Cu<sub>3</sub>Sn in which Ni and Bi respectively replace 6 of 30 Cu and 2 of 10 Sn atoms by r²SCAN (remark: it fails the test of stability) → volumetric change from elements to compound -11.1 %, heat of formation -0.00129 eV/atom, energy above competing phases 0.086 eV/atom
Cu<sub>3</sub>Sn with 1/10 substitution of Sn atoms by Bi by r²SCAN → volumetric change from elements to compound -9.56 %, heat of formation 0.0221 eV/atom, energy above competing phases 0.0454 eV/atom
Ag<sub>3</sub>Sn with 9/18 substitution of Ag atoms by Pd by r²SCAN → volumetric change from elements to compound -9.05 %, heat of formation -0.311 eV/atom, energy above competing phases 0.050 eV/atom
Au2Pb with Pt on 2 of 16 Au sites and Zn on 4 of 8 Pb sites by r²SCAN (remark: it fails the test of stability) → volumetric change from elements to compound 2.23 %, heat of formation -0.0757 eV/atom, energy above competing phases 0.1108 eV/atom